DFT results

Mg2Rh4GaSn in P4/mmm
functional: r²SCAN
Rh-4d N(EF) per eV per Rh atom: 0.26
Ga-4s N(EF) per eV per Ga atom: 0.027
Ga-4p N(EF) per eV per Ga atom: 0.12
Sn-5s N(EF) per eV per Sn atom: 0.028
Sn-5p N(EF) per eV per Sn atom: 0.14

Ti₄PdAl in P4/mmm
functional: r²SCAN
mean Bader charge on palladium atoms: -1.52 e
mean Bader charge on aluminum atoms: -1.00 e

Se0.75Fe0.25O2 in P42/mbc, random alloy
functional: r2SCAN+rVV10
remark: The cell didn't keep the structure that is given, since its atoms moved up to 1.6 Å from their sites, the atoms of one kind of site moved 0.96 Å together and it was strained by 8%, so its values are those of a distorted form
mean absolute spin magnetic moment within Fe atomic spheres: 2.83 μ_B

CaSiTeO₆ in P-6c2
functional: HSE06
computed smallest valence-to-conduction band gap at the same k-point: 5.644 eV

Au3F8 in P21/c
functional: r2SCAN+rVV10
Pugh's ductility index (B/G): 2.59
speed of longitudinal sound waves: 2.50 km s⁻¹
transverse elastic wave velocity vt: 1.26 km s⁻¹
Debye-averaged speed of sound: 1.41 km s⁻¹
Debye characteristic temperature: 175 K
amorphous limit of the lattice thermal conductivity: 0.48 W/m·K

amorphous Hf59Ta31Sc10 oxide
functional: r²SCAN
remark: a learned potential made the glass
static dielectric constant ε0: 19.595

Hf₃Cu₄Si₂ in P-62m, (10-10) facet, outermost layer half a plane of Cu, subsurface Si
functional: r²SCAN
WF: 4.31 eV

RbOH·H₂O in Cmc2₁, positive charge carriers (holes)
functional: r2SCAN + spin-orbit coupling
remark: The holes are so heavy that they may hop rather than move in bands, which the calculation assumes
S at carrier concentration 1e+18 cm⁻³ and T = 900 K: 934 uV/K
S at carrier concentration 1e+19 cm⁻³ and T = 900 K: 736 uV/K
S at carrier concentration 1e+20 cm⁻³ and T = 900 K: 537 uV/K
S at carrier concentration 1e+21 cm⁻³ and T = 900 K: 338 uV/K

CaCu₃(P₂O₇)₂ in P2₁/c
functional: r²SCAN
hull distance: 30 meV per atom
E_coh per atom: 5.13 eV/atom
calculated density: 3.90 g/cm^3

PbMnIrO6 in P-31c
functional: r2SCAN+U
electron density-of-states effective mass: 18 m_0
NC (300 K): 1.9e+21 per cm³
energy separation to the next conduction band of the same spin: 0.19 eV
hole effective mass mp*: 0.58 m_0
density of states effective mass of holes: 0.56 m_0
NV (300 K): 1.1e+19 per cm³

Ba₄Ge₃S₉Cl₂ in P6₃
functional: HSE06
computed Eg: 3.78 eV
experiment: band gap = 2.91 eV (hexagonal)

Cu₂TiSe₃ in P2₁/m
functional: r2SCAN+rVV10
K0: 34 GPa